Simulation summary

crystal & symmetry & theory & result \\
\hline
cadmoselite (cadmium selenide) & - & TM & conventional cell volume 114.0 Å³; number of atoms in the cell 4; volume per atom 28.51 Å³ \\
inverse perovskite Ca3SnO & - & PBEsol & conventional cell volume (5 atoms) 109.1 Å³ \\
Pb2Sn2Se3S & I4/mmm & r²SCAN+rVV10 & conventional cell volume 437.7 Å³; number of formula units Z 2 \\
TiPt2Be & P63/mmc & r²SCAN & conventional cell volume (Z = 2) 115.8 Å³ \\
SrCoZn6 & P4/mmm & r²SCAN & conventional cell volume 145.2 Å³; number of formula units Z 1; volume per atom 18.15 Å³ \\
AlB2 (aluminum diboride) & P6/mmm & LDA & conventional cell volume 24.73 Å³; number of atoms in the cell 3 \\
Ba2Sc2O5 & P4/mmm & CHGNet 0.3.0 (machine-learned potential) & conventional cell volume (9 atoms) 145.7 Å³; volume per atom 16.19 Å³ \\
Cu2GeO3 & Cc & PBEsol & conventional cell volume 293.0 Å³; number of formula units Z 4 \\
BaO (barium oxide) & P4/nmm & r²SCAN+rVV10 & conventional cell volume 79.08 Å³; number of atoms in the cell 4; volume per atom 19.77 Å³ \\
ScPtNiZn & I-4m2 & HSE06 & conventional cell volume (Z = 2) 117.8 Å³ \\
Si3C2Ge & C2221 & MACE-MPA-0 (machine-learned potential) & conventional cell volume 323.2 Å³; number of formula units Z 4 \\
TlCdFBr2 & P21/m & LDA & conventional cell volume (Z = 2) 255.2 Å³ \\
ZrWN2 & P-6m2 & PBEsol & conventional cell volume 43.65 Å³; number of atoms in the cell 4; volume per atom 10.91 Å³ \\
InAlTe2 & C2/m & r²SCAN & conventional cell volume 620.1 Å³; number of formula units Z 4 \\
Ga2AlP3 & Cm & AM05 & conventional cell volume 494.9 Å³; number of formula units Z 4 \\
ordered ScHf0.5Ti0.5N2 & P2/m & r²SCAN & conventional cell volume (8 atoms) 87.36 Å³ \\
B5P2AsBi2 & C2 & r²SCAN+SOC & conventional cell volume (20 atoms) 301.2 Å³ \\
alpha-cristobalite silica & - & Vashishta (force field) & conventional cell volume 162.6 Å³; number of formula units Z 4 \\
ScRh4Zn3 & R-3m & r²SCAN & conventional cell volume (hexagonal axes, 24 atoms) 336.0 Å³ \\
HfZr2GeC4 & P3m1 & PBEsol & conventional cell volume (Z = 1) 120.2 Å³; volume per atom 15.02 Å³ \\
Y2PdSn & Amm2 & vdW-DF & conventional cell volume (8 atoms) 210.1 Å³; volume per atom 26.27 Å³ \\
Rh2O3(III)-type indium oxide & - & SevenNet-0 (machine-learned potential) & conventional cell volume (Z = 8) 522.4 Å³ \\
Ba6GaBiSb & P-6 & PBEsol & conventional cell volume 367.7 Å³; number of atoms in the cell 9 \\
PtPdNi2Si2 & P3m1 & rSCAN & conventional cell volume 80.40 Å³; number of formula units Z 1 \\
InGaP2 & Pmn21 & PET-OMAD-S (machine-learned potential) & conventional cell volume 180.9 Å³; number of formula units Z 2 \\
HfZrGeTiO8 & I-4 & SevenNet-0+D3(BJ) (machine-learned potential) & conventional cell volume 254.9 Å³; number of atoms in the cell 24 \\
Ag5Sn & Cmmm & WC & conventional cell volume 216.5 Å³; number of formula units Z 2; volume per atom 18.05 Å³ \\
Na3Ag3NiF8 & R-3m & r²SCAN+U & conventional cell volume (hexagonal axes) 627.3 Å³; number of atoms in the cell 45; volume per atom 13.94 Å³ \\
ScAg2Si2 & I4/mmm & optPBE-vdW & conventional cell volume (10 atoms) 179.3 Å³ \\
Rh2Co4Pt & R3m & PET-OMat-S (machine-learned potential) & conventional cell volume (hexagonal axes) 268.3 Å³; number of formula units Z 3 \\
ScInN2 & P4/mmm & PBEsol & conventional cell volume 47.49 Å³; number of atoms in the cell 4 \\
Mg2Mn3Ge3 & P63/mcm & r²SCAN & conventional cell volume 284.6 Å³; number of formula units Z 2; volume per atom 17.79 Å³ \\